We ran r2SCAN meta-GGA on AuRhSr6Ba2 (space group Fm-3m) and found that its field gradient Vzz (Ba) is 0.00 ×10²¹ V/m², its field gradient Vzz (Sr) is -7.29 ×10²¹ V/m², its field gradient's asymmetry (Sr) is 0.00, its quadrupole coupling size (Sr) is 53.8 MHz, its highest NQR line (Sr) is 8.97 MHz and its field gradient Vzz (Rh) is 0.00 ×10²¹ V/m².

When ZnK2P2O7 (space group P4_2/mnm) is calculated with r2SCAN meta-GGA, the rms displacement at 298 K (K, c) is 0.110 Å, the rms displacement at 298 K (K, perpendicular to c) is 0.128 Å, the rms displacement at 298 K (Zn, c) is 0.107 Å, the rms displacement at 298 K (Zn, perpendicular to c) is 0.088 Å, the rms displacement at 298 K (P, c) is 0.086 Å and the rms displacement at 298 K (P, perpendicular to c) is 0.082 Å.

We ran r2SCAN meta-GGA on In5RhDy (space group P4/mmm) and found that its volume is 22.7 Å³/atom.

When Lu3Si5 on Si(001), with segregated O is calculated with r2SCAN with HSE06 band edges (remark: this method failed its lab check), the electron barrier is 0.05 eV and the hole barrier is 1.07 eV.

We ran r2SCAN + SOC on IrSc3C4 (space group C2/m) (remark: The undoped crystal's own electrons and holes change the coefficient by 10 μV/K or more up to 10²¹ per cm³ at 300 K, up to 10²¹ at 600 K and up to 10²¹ at 900 K, and the second set's often at heavier doping and lower temperature too. Those values hang on the overlap, and on giving electrons and holes the same relaxation time. r2SCAN can close a real gap) and found that its undoped conductivity over relaxation time (best conducting, 300 K) is 120 ×10¹⁸ per Ω m s, its undoped conductivity over relaxation time (best conducting, 600 K) is 130 ×10¹⁸ per Ω m s, its undoped conductivity over relaxation time (best conducting, 900 K) is 140 ×10¹⁸ per Ω m s, its undoped conductivity over relaxation time (second, 300 K) is 49 ×10¹⁸ per Ω m s, its undoped conductivity over relaxation time (second, 600 K) is 58 ×10¹⁸ per Ω m s and its undoped conductivity over relaxation time (second, 900 K) is 69 ×10¹⁸ per Ω m s.

We ran r2SCAN meta-GGA on Sr3CdIrO6 (space group R-3c) (at 600 K) and found that its median free path (heat carriers) is 10 nm, its median speed (heat carriers) is 2.5 km/s and its median lifetime (heat carriers) is 3.7 ps.

We ran r2SCAN+U on K2Ni(H2P2O7)2·2H2O (space group P-1) and found that its elastic constant (C11) is 70.0 GPa, its elastic constant (C12) is 10.5 GPa, its elastic constant (C13) is 5.5 GPa, its elastic constant (C22) is 56.1 GPa, its elastic constant (C23) is 16.0 GPa and its elastic constant (C33) is 56.1 GPa.

When columbite-type V2MgO6 is calculated with r2SCAN meta-GGA, the elastic constant (C44) is 70.3 GPa, the elastic constant (C55) is 105 GPa and the elastic constant (C66) is 38.1 GPa.

When Ti3VSb2P6O24 (space group R3) is calculated with r2SCAN+U, the nearest neighbours (P–O) is 1.50 Å, the nearest neighbours (Ti–O) is 1.92 Å, the nearest neighbours (Sb–O) is 2.06 Å and the nearest neighbours (V–O) is 2.14 Å.

We ran r2SCAN with HSE06's shift on amorphous Zn46Sn35Mg19 oxide (remark: a learned potential made the glass) and found that its refractive index at 633 nm is 2.001.

We ran DD-RSH-CAM on interstitial Nb in scheelite LuNbO4 (space group I41/a) and found that its transition level above valence band (0/-1) is 5.25 eV and its transition level below conduction band (0/-1) is 1.21 eV.

We ran r2SCAN meta-GGA on MgGeAsP (space group I2_12_12_1) and found that its mean electron mass is 0.40 m_e.

When ZrV3O9 (space group Cc) is calculated with r2SCAN+U, the theoretical least direct gap is 0.76 eV.

When Ge11As40Te49 glass is calculated with r2SCAN+rVV10 (remark: a learned potential made the glass; this method failed its lab check; its conductivities tend to be low), the Allen-Feldman thermal conductivity at 300 K is 0.132 W/(m K) and the thermal diffusivity at 300 K is 0.105 mm²/s.

We ran HSE06 hybrid DFT on the VTi2O6 (1 0 0) surface (space group Pnnm) (4.7 Å thick) and found that its largest spin moment on one atom is 0.793 μB.

We ran r2SCAN meta-GGA on GaIr2Li4Si (space group P-4m2) and found that its colour CIELAB (L*) is 83, its colour CIELAB (a*) is 1, its colour CIELAB (b*) is 4 and its colour CIELAB (C*) is 4.

When Ti4MnO10 (space group I4_1/a) is calculated with r2SCAN+U, the bulk modulus is 192 GPa.

We ran r2SCAN+rVV10 on a cubic CdS(110)/PbS(100) stack, coincidence cell 3 and found that its work of separation is 0.393 J/m², its shortest distance across is 2.73 Å and its interface dipole is 1.24 eV.

We ran r2SCAN meta-GGA on Al10Zn6B (space group P-3m1) and found that its net moment is 0.00 μB/atom.

We ran r2SCAN+rVV10 on SiTe2 (space group I2_13) and found that its energy of formation is -0.03 eV/atom.

When PtCo4Fe3 (space group P4/mmm) is calculated with r2SCAN meta-GGA, the width of hyperbolic range is 0.00 eV and the mean interband ε2 from 800 to 2500 nm is 34.

We ran r2SCAN meta-GGA on AuY2Ge2 (space group C2/m) and found that its states at the Fermi level is 0.48 per eV per atom.

We ran DFT (PBEsol) on Ru6NbTi5 (space group Immm) and found that its energy of formation is -0.67 eV/atom.

We ran r2SCAN meta-GGA on HfFeRhAl (space group F-43m) (at 600 K) and found that its cubic forces at classical thermal displacements percent of harmonic is 15, its four phonon percent of heat carrying phonons scattering is 5 and its tunnelling percent of conductivity is 1.

Experimentally, Pb3O4 (P42/mbc) has a band gap of 2.1 eV (n-type). We ran HSE06 hybrid DFT on Tl substituting for Pb (3-fold site) in Pb3O4 (space group P42/mbc) (1 in 12) and found that its theoretical widest gap near the Fermi level is 1.019 eV, its theoretical gap between filled and empty levels is 1.019 eV, its net spin moment of the cell is 1 μB and its largest spin moment on one atom is 0.151 μB.

We ran GAM on RbTlSc2Se4 (space group P-6m2) and found that its hole mass (harmonic mean over directions) is 0.585 m_e, its shear modulus (Hill average) is 20.40 GPa, its Young's modulus (Hill average) is 51.60 GPa, its elastic constant C11 is 65.59 GPa and its elastic constant C12 is 22.94 GPa.

We ran HSE06 hybrid DFT on Mg2Cd2S3Se (space group Pmm2) and found that its lowest optical phonon at the zone centre (negative if imaginary) is 47.76 cm⁻¹.

When Rb3La3S3Te2Se (space group Cm) is calculated with HISS, the volume is 34.5 Å³/atom.

When La15Ge9O (space group P6_3mc) is calculated with r2SCAN meta-GGA, the field gradient Vzz (O) is -0.07 ×10²¹ V/m², the field gradient's asymmetry (O) is 0.00, the quadrupole coupling size (O) is 0.044 MHz and the highest NQR line (O) is 0.013 MHz.

We ran r2SCAN+rVV10 shifted to the HSE06 gap on Sr2CeNpP4 (space group P2/m) and found that its theoretical onset above band gap is 0.08 eV, its onset of direct absorption at 10 per μm is 1.19 eV, its direct absorption at 589 nm is 38 per μm and its efficiency of an ideal solar cell 0.5 μm thick by direct absorption is 28.5 %.

When Al4NP2As (space group Pmm2) (uniaxially strained by +0.5% along [001]) is calculated with DFT (PBEsol) (remark: without LO-TO splitting), the top optical phonon is 515 cm-1.

When Ge2AsTe3 (space group Immm) is calculated with r2SCAN+rVV10, the states at the Fermi level per eV per atom of its element (Ge 4s) is 0.031, the states at the Fermi level per eV per atom of its element (Ge 4p) is 0.51, the states at the Fermi level per eV per atom of its element (As 4s) is 0.015, the states at the Fermi level per eV per atom of its element (As 4p) is 0.93, the states at the Fermi level per eV per atom of its element (Te 5s) is 0.052 and the states at the Fermi level per eV per atom of its element (Te 5p) is 0.17.